Calculated properties

Calculations on CoFe [Cmmm, orthorhombic] with r2SCAN+rVV10 yield a magnetic moment of 4.59 μB per formula unit. Calculations on Na3ScCl6 [P21/c] with r2SCAN+rVV10 yield a total spin moment of 0.00 μB per formula unit. With DFT-r2SCAN, we obtain for LiCu3Si [Cmcm, orthorhombic] a net magnetisation per formula unit of 0.00 μB. Calculations on Cu2CdO4 [I41/a] with r2SCAN+U+rVV10 yield a net magnetic moment of 0.00 μB/formula unit. With WC, we obtain for Mn3HgS2Se2 [R3m] (remark: not the ground state) a net moment per formula unit of 14.95 μB. Calculations on Ba2UCoS6 [Fm-3m, cubic] with r2SCAN+SOC (remark: another spin order may be lower) yield a total spin moment of 0.94 μB per formula unit. Calculations on VTaO4 [P21, monoclinic] with DFT-PBE (remark: another spin order may be lower) yield a total magnetic moment of 2.00 μB per formula unit. With r2SCAN+rVV10, we obtain for PtBiSb [P213, cubic] a net magnetisation per formula unit of 0.00 μB. With DFT-r2SCAN, we obtain for UAu2Al2 [P4/nmm, tetragonal] a magnetic moment of 0.00 μB/formula unit. Calculations on Hg3AsS4Cl [P63mc, hexagonal] with r2SCAN+D4 yield a total magnetic moment of 0.00 μB per formula unit. Calculations on Ba3Al2Sn2 [Immm, orthorhombic] with DFT-PBEsol yield a magnetic moment per formula unit of 0.00 μB. Calculations on Ba5In4Ga [P4/mmm, tetragonal] with DFT-r2SCAN yield a magnetic moment per formula unit of 0.00 μB. With rev-vdW-DF2, we obtain for Cu2NCl [P-6m2, hexagonal] (remark: another spin order may be lower) a total spin moment per formula unit of 0.80 μB. With DFT (LDA), we obtain for VWS4 [P-3m1, trigonal] a magnetic moment of 0.19 μB/formula unit. With DFT-r2SCAN, we obtain for LiY [Pm-3m, cubic] a net moment of 0.00 μB/formula unit. Calculations on Zn3GaN3 [Pca21, orthorhombic] with DFT-r2SCAN yield a magnetic moment of 0.00 μB per formula unit. Calculations on Mn2Co4Ga [R-3m, rhombohedral] with DFT-r2SCAN yield a total magnetic moment of 11.50 μB per formula unit. With DFT-r2SCAN, we obtain for Mg7Pt8Tl [P4/mmm, tetragonal] a total magnetic moment of 0.00 μB/formula unit. With DFT-PBEsol, we obtain for ErTiSi [P4/nmm] a net magnetic moment of 2.66 μB/formula unit. Calculations on LiRu4Co3O12 [Im-3] with DFT-r2SCAN (remark: another spin order may be lower) yield a net moment per formula unit of 8.78 μB. With PBEsol+SOC, we obtain for BaEr2PdO5 [Immm, orthorhombic] (remark: another spin order may be lower) a net magnetic moment of 4.44 μB per formula unit. Calculations on YAlO3 [Imma, orthorhombic] with DFT-r2SCAN yield a magnetic moment per formula unit of 0.00 μB. With DFT-r2SCAN, we obtain for CuAl(SO4)2 [C2/m, monoclinic] a net magnetisation per formula unit of 0.00 μB. With r2SCAN+U, we obtain for V2MoO5 [P21/c, monoclinic] (remark: the magnetic order is undecided) a total spin moment of 6.0 μB per formula unit.